Within r²SCAN, Mg5Au4Ge (P4/mmm) is found to have a plasma frequency of 8.07 eV, a √⟨v_F²⟩ of 12.8 ×10⁵ m/s, a λ × ρ_0 of 10.0 ×10⁻¹⁶ Ω m², a lowest free-carrier plasma energy of 7.08 eV, a ħω_p (max) of 8.53 eV and an electrical resistivity times electron mean free path (ρ·λ) for transport along the best axis of 9.08 ×10⁻¹⁶ Ω m². monoclinic Ta2TiS6 (#12) was studied in r2SCAN+rVV10, where its wavelength of the reflectance dip equals 390 nm and its dip reflectivity R_dip equals 18 %. Within r2SCAN + SOC, holes in K2ZnTe2 (Ibam) is found to have a peak thermoelectric power factor per relaxation time at 300 K of 7.2 ×10¹⁰ W/(m K² s), a peak thermoelectric power factor per relaxation time at 600 K of 16 ×10¹⁰ W/(m K² s) and a peak thermoelectric power factor per relaxation time at 900 K of 18 ×10¹⁰ W/(m K² s). Within r2SCAN+rVV10, triclinic C12H12Br2CuN2O3 (#2) is found to have a copper electric field gradient (V_zz) of -3.35 ×10²¹ V/m², an asymmetry parameter of the electric field gradient at Cu of 0.78, a magnitude of e²qQ/h at the Cu site of 17.8 MHz and a Cu NQR frequency ν_NQR (highest line) of 9.78 MHz. Within r²SCAN, BaCa2RhIn (P4/mmm) is found to have an ε_1 at 633 nm of 0.67 and an optical dielectric constant (imaginary part, 633 nm) of 12. monoclinic LaCa2SbO6 (#14) was studied in r²SCAN, where its volume equals 14.0 Å^3/atom. Within r2SCAN shifted to the HSE06 gap, CaMgSc4O8 (R3m) is found to have a photon energy hν at the 1 per micron onset of direct absorption of 6.01 eV, a calculated absorption onset energy minus bandgap of 0.36 eV, a photon energy hν at the 10 per micron onset of direct absorption of 6.21 eV, a direct-transition absorption coefficient α(589 nm) of 0.00 per μm and a photovoltaic efficiency limit of a 0.5 μm film from direct optical transitions of 0.0 %. Within r2SCAN+U, tetragonal CeOCl (#129) (calculated at 300 K) is found to have a κ_ph of 5.2 W/(m K), a monoisotopic lattice thermal conductivity of 5.2 W/(m K), a polycrystalline lattice thermal conductivity (100 nm grain size) of 4.0 W/(m K), a phonon thermal diffusivity of 2.7 mm²/s, an isochoric heat capacity Cv of 1.93 MJ/(m³ K) and a heat-capacity-weighted phonon–phonon linewidth in per cent of frequency of 1.9. Within HSE, rhombohedral LuNb3P6O24 (#146) is found to have a calculated smallest direct gap of 4.60 eV, a calculated band gap with SOC of 4.57 eV and a calculated spin-orbit-corrected direct band-gap energy of 4.57 eV. tetragonal Sn2Zr3Sc (#115) was studied in r²SCAN, where its electronic density of states at the Fermi level N(E_F) equals 0.50 per eV per atom. Within r²SCAN, La3IrO7 (Cmcm) is found to have a magnetic transition temperature from mean-field theory (MFT) of 74 K, a θ_CW of -95 K, a bandwidth of the spin-wave dispersion of 16 meV and a max. magnon speed of 8.8 km s⁻¹. Within r²SCAN, hexagonal Al3Ta5B (#193) (remark: metallic, and in good metals electrons carry most of the heat) is found to have a Pugh ratio (K/G) of 1.41, a longitudinal sound velocity of 5.67 km s⁻¹, a v_t of 3.42 km s⁻¹, a Debye-averaged speed of sound of 3.79 km s⁻¹, a Debye characteristic temperature of 451 K and a κ_ph,min of 1.1 W/(m K). Within r²SCAN, trigonal Au2Ag3Y4 (#164) is found to have an ε_2^inter(3 eV) of 6.7 and an ε_2^inter(5 eV) of 5.8. Measurements on the interface of Ge with GaP find a valence band offset of 0.8 eV (Ge's edge is the higher, Ge overlayer on f substrate, photoemission). the interface of GaP with Ge on a (110) GaAs0.5P0.5 substrate was studied in HSE06 + SOC, where its VBM of the first layer relative to the second layer equals -1.13 eV, its calculated energy gap of the first layer equals 2.10 eV and its calculated energy gap of the second layer equals 0.556 eV. Within r²SCAN, trigonal W3V4Nb2 (#164) is found to have an ε_2^inter(3 eV) of 21 and an ε_2^inter(5 eV) of 19. orthorhombic SnLa2O5 (#62) was studied in r²SCAN, where its largest phonon frequency in the Brillouin zone equals 704 cm⁻¹, its average phonon frequency equals 293 cm⁻¹, its Debye temperature from the first moment of the phonon density of states equals 562 K, its widest phononic band gap equals 0 cm⁻¹, its zero-point vibrational energy (ZPVE) equals 54.5 meV/atom and its constant-volume specific heat (Cv, 298 K) equals 0.345 J g⁻¹ K⁻¹. monoclinic AlS2H (#6) was studied in r2SCAN+rVV10, where its minimum H–S interatomic distance equals 1.39 Å and its minimum Al–S interatomic distance equals 2.22 Å. Within r2SCANh, NaTaS5 (P21/c) is found to have an electronic dielectric constant of 5.67. the Zn impurity in Cu at T = 400 K was studied in r²SCAN, where its segregation free energy at grain boundaries (ΔF_seg) equals -0.122 eV, its most negative segregation energy equals -0.183 eV and its volume change per solute atom equals 1.91 Å^3. triclinic (NH4)2Zn5(HPO3)6·4H2O (#2) was studied in r2SCAN+rVV10 shifted to the HSE06 gap, where its photon energy hν at the 1 per micron onset of direct absorption equals 7.38 eV, its calculated absorption onset energy minus bandgap equals 0.16 eV, its photon energy hν at the 10 per micron onset of direct absorption equals 7.84 eV, its direct-transition absorption coefficient α(589 nm) equals 0.00 per μm and its photovoltaic efficiency limit of a 0.5 μm film from direct optical transitions equals 0.0 %. orthorhombic KGe3AsP2 (#26) was studied in HSE, where its calculated band-gap energy equals 1.62 eV. orthorhombic RhMgY (#62) was studied in r²SCAN (remark: metallic, and in good metals electrons carry most of the heat), where its Wiedemann–Franz estimate of κ_e at T = 300 K equals 29 W/(m K), its Pugh ratio (K/G) equals 2.76, its longitudinal sound velocity equals 4.69 km s⁻¹, its v_t equals 2.32 km s⁻¹, its Debye-averaged speed of sound equals 2.60 km s⁻¹, its Debye characteristic temperature equals 283 K and its κ_ph,min equals 0.69 W/(m K). Within r2SCAN+rVV10, the (01-13) face of trigonal Cu3Se4 (#164) is found to have an electron work function of 5.36 eV. Within r2SCAN+rVV10, P-43m Cu3NbSe4(110) on P-4m2 InGaSb2(100) [zincblende (110)] is found to have a shortest nearest-neighbour distance across the interface of 2.47 Å.